Tb₇CoI₁₂ (R3̄, rhombohedral) | r²SCAN+rVV10 | per-atom electron population of the occupied Tb(5d) states 2.1 | per-atom electron population of the occupied Co(3d) states 7.7 | barycentre of the filled part of the Co 3d band referenced to the valence band edge E_v -1.73 eV | per-atom electron population of the occupied I(5p) states 5.3 | barycentre of the filled part of the I 5p band referenced to the valence band edge E_v -4.22 eV